DFT results

Q: What does r2SCAN give for intermetallic YSc<sub>2</sub>Zn<sub>9</sub> [R-3m, rhombohedral]?
A: The width of hyperbolic range is 0.00 eV and the mean interband ε2 from 800 to 2500 nm is 33.

Q: What does r2SCAN+rVV10 give for a-Si<sub>0.63</sub>Zn<sub>0.19</sub>Ti<sub>0.18</sub>O<sub>1.81</sub> (remark: a learned potential made the glass)?
A: The harmonic heat capacity (500 K) is 0.843 J/(g K) and the harmonic heat capacity (600 K) is 0.890 J/(g K).

Task: estimate the r2SCAN + SOC result for electrons as charge carriers in AlScCaSiO<sub>6</sub> [C2, monoclinic].
Answer: highest power factor over relaxation time (300 K) 11 ×10¹⁰ W/(m K² s), highest power factor over relaxation time (600 K) 17 ×10¹⁰ W/(m K² s) and highest power factor over relaxation time (900 K) 17 ×10¹⁰ W/(m K² s)

Task: estimate the LAK result for intermetallic TiOsIn<sub>2</sub> [F-43m, cubic].
Answer: formation energy 0.08 eV per atom

Q: What does r2SCAN+U give for Li3Co2FeO6 [C2/m]?
A: The volume is 8.1 Å³ per atom.

Q: What does r2SCAN with HSE06 band edges give for a F vacancy defect in cesium tetrafluoroantimonate (CsSbF<sub>4</sub>) [Pbam, orthorhombic] (4g (0.11, 0.72, 0))?
A: The transition level above valence band (+1/0) is 3.82 eV, the transition level below conduction band (+1/0) is 2.03 eV, the transition level above valence band (0/-1) is 4.04 eV and the transition level below conduction band (0/-1) is 1.80 eV.

Task: estimate the r2SCAN, static, by perturbation theory result for the dysprosium zinc titanium oxide Dy<sub>6</sub>ZnTiO<sub>12</sub> [Cm, monoclinic].
Answer: powder-averaged static d 2.40 pm/V and largest static d for like polarisations 4.35 pm/V

Q: What does r2SCAN give for intermetallic SmZn<sub>2</sub>Al<sub>2</sub> [I4/mmm, tetragonal]?
A: The formation energy is -0.50 eV per atom.

Q: What does r2SCAN+rVV10 give for C<sub>24</sub>H<sub>16</sub>CuF<sub>6</sub>O<sub>4</sub> [P-1, triclinic]?
A: The nearest neighbours (H–C) is 1.08 Å, the nearest neighbours (C–O) is 1.27 Å, the nearest neighbours (C–F) is 1.33 Å, the nearest neighbours (C–C) is 1.38 Å and the nearest neighbours (Cu–O) is 1.90 Å.

Task: estimate the HSEsol result for intermetallic IrRu<sub>8</sub> [I4/mmm, tetragonal].
Answer: density of states within about 0.2 eV of the Fermi level 0.783 states/eV per atom

Q: What does PBEsol give for CsRbPb2Cl6 [Pmn21]?
A: The hole mass (harmonic mean over directions) is 1.703 m_e, the shear modulus (Hill average) is 7.96 GPa, the Young's modulus (Hill average) is 20.68 GPa, the Poisson's ratio (Hill average) is 0.299 and the longitudinal speed of sound in a polycrystal is 2.494 km/s.

Task: estimate the HSE06 result for CuIrS2 [P2/m].
Answer: calculated least direct gap 1.23 eV, calculated band gap with spin-orbit coupling 1.06 eV and calculated least direct gap with spin-orbit coupling 1.29 eV

Task: estimate the PBEsol result for niobium subcarbide (Nb<sub>2</sub>C) [P-3m1, trigonal] (-1.2% strain applied along the [0001] axis).
Answer: lowest optical phonon at the zone centre (negative if imaginary) 156.7 cm⁻¹

Task: estimate the r2SCAN+D3(BJ) result for a substitutional vanadium impurity at the Ta site (site 2 of 2) in W<sub>3</sub>Ta<sub>2</sub>S<sub>8</sub>Se<sub>2</sub> [P1, triclinic] (on 1 of 4 sublattice sites).
Answer: lattice constant a 3.242 Å, lattice constant b 6.478 Å, lattice constant c 14.15 Å, mean distance from the doped site to its 6 nearest neighbours 2.377 Å and change in volume per atom -1.178 %

Q: What does SevenNet-0 (machine-learned potential) give for Ta3Ir5 [Pbam]?
A: The shear modulus (Hill average) is 30.39 GPa, the Young's modulus (Hill average) is 88.10 GPa, the highest zone-centre vibration of the computed cell is 142.7 cm⁻¹, the Poisson's ratio (Hill average) is 0.450, the longitudinal speed of sound in a polycrystal is 4.087 km/s and the transverse speed of sound in a polycrystal is 1.236 km/s.

Task: estimate the G0W0@r2SCAN (with r2SCAN's spin-orbit coupling added) result for Ti3SnO8 [P2/m].
Answer: calculated least direct gap by G0W0 with spin-orbit coupling 3.56 eV and calculated excess of the least direct gap over the band gap by G0W0 with spin-orbit coupling 0.00 eV

Q: What does r2SCAN+rVV10 give for GdTl<sub>3</sub>P<sub>2</sub>S<sub>8</sub> [P2<sub>1</sub>, monoclinic]?
A: The magnetic moment is 0.50 μB per atom.

Q: What does r2SCAN give for a neutral Sn vacancy defect in Heusler SnHfCo<sub>2</sub> (at the Sn-rich extreme) (remark: ends as Co on Sn's site beside a vacancy of Co)?
A: The unrelaxed formation energy is 4.65 eV and the change of net moment is 2 μB.

Q: What does mBEEF give for W<sub>2</sub>GaAlLu<sub>2</sub>O<sub>12</sub> [P-3, trigonal]?
A: The calculated smallest direct gap is 3.920 eV.

Q: What does SevenNet-0 (machine-learned potential) give for SnCa<sub>2</sub>Ba<sub>4</sub>GeTe<sub>8</sub> [C2/m, monoclinic] (under +3% shear between [001] and [010])?
A: The energy relative to the unstrained cell is 2.993 meV/atom and the shear stress is 0.855 GPa.

Task: estimate the r2SCAN+U result for the silver nickel manganese oxide Ag<sub>2</sub>NiMnO<sub>4</sub> [P2/m, monoclinic].
Answer: magnetic moment 0.00 μB per atom

Task: estimate the r2SCAN result for intermetallic Pt<sub>2</sub>PdGa [Fmmm, orthorhombic].
Answer: formation energy -0.49 eV per atom

Q: What does r2SCAN with HSE06 band edges give for a substitutional Ge impurity at the B site in Pb<sub>6</sub>B<sub>10</sub>O<sub>21</sub> [P-1, triclinic] (2i site at (0.44, 0.57, 0.8))?
A: The zero phonon line (hole capture at charge -2) is 4.12 eV, the relaxation energy (hole capture at charge -2) is 1.14 eV, the mean phonon energy (hole capture at charge -2) is 39 meV, the classical barrier to nonradiative capture (hole capture at charge -2) is 1.93 eV, the emission peak if radiative (hole capture at charge -2) is 2.97 eV and the emission width at 300 K (hole capture at charge -2) is 0.62 eV.

Q: What does LDA give for intermetallic TiV<sub>2</sub>Mo [Fm-3m, cubic]?
A: The calculated band gap is 0.00 eV.